First-principles data

Calculations on GaZn6Mg [Pmm2, #25] with DFT-r2SCAN yield an occupation n_3d per Zn atom of 10, an occupied Zn 3d band center relative to the Fermi level of -7.87 eV, an occupation n_4s per Ga atom of 1.7, an occupied Ga 4s band center relative to the Fermi level of -6.16 eV, an occupation n_4p per Ga atom of 3.2 and an occupied Ga 4p band center relative to the Fermi level of -3.57 eV.
Calculations on InAlP2 [P-4m2] (at 1 GPa) with GFN1-xTB (tight binding) yield a lowest zone-center optical phonon frequency (negative if imaginary) of 51.38 cm-1.
Calculations on Zr2ZnN [Cmcm] with MACE-MPA-0 (machine-learned potential) yield a volume of 16 Å3/atom.
Calculations on NiYCaS3 [Cmcm, #63] with DFT-r2SCAN yield a resistivity–mean free path product along the worst axis of 669 ×10⁻¹⁶ Ω m² and a spin polarization P of the electric current of -100 %.